First-principles data

compound & space group & functional & result \\
\hline
Ga3 La3 Pt8 & C2/m & r2SCAN+rVV10 & volume of the conventional unit cell (28 atoms) 539.6 Å³ \\
Ge1 Hf2 O8 Zr1 & C222 & MACE-MPA-0 (machine-learned potential) & volume of the conventional unit cell (Z = 2) 324.7 Å³; volume per atom 13.53 Å³ \\
Ag1 As1 Br2 Sn2 & P6̄m2 & SevenNet-l3i5 (machine-learned potential) & volume of the conventional unit cell 171.9 Å³; number of formula units Z 1 \\
CaTbGaTe4 & Pnma & r2SCAN+rVV10 & volume of the conventional unit cell (Z = 4) 979.2 Å³ \\
Cu1 F24 Ni8 & Pmmm & DFT-r2SCAN & volume of the conventional unit cell 377.5 Å³; number of atoms in the cell 33; volume per atom 11.44 Å³ \\
AlInP2 & P-4m2 & DFT-PBE & volume of the conventional unit cell (4 atoms) 93.61 Å³ \\
ordered Ga₀.₅Al₀.₂₅In₀.₂₅As₀.₂₅P₀.₇₅ & Cm & DFT (LDA) & volume of the conventional unit cell (16 atoms) 343.2 Å³ \\
Hf1 Pt1 S4 & P2/m & PBE+D3(BJ) & volume of the conventional unit cell 118.8 Å³; number of formula units Z 1 \\
In2GaAlSb2AsP & Cm & SevenNet-l3i5 (machine-learned potential) & volume of the conventional unit cell 463.5 Å³; number of atoms in the cell 16 \\
BiNbO4 & Pnna & DFT-HSE06 & volume of the conventional unit cell 335.5 Å³; number of formula units Z 4 \\
Cr1 Fe1 Ge2 & P2₁ & DFT-r2SCAN & volume of the conventional unit cell (8 atoms) 107.7 Å³; volume per atom 13.46 Å³ \\
Au1 Zn3 & Pm3̄m & MS-PBEl & volume of the conventional unit cell 58.40 Å³; number of atoms in the cell 4; volume per atom 14.60 Å³ \\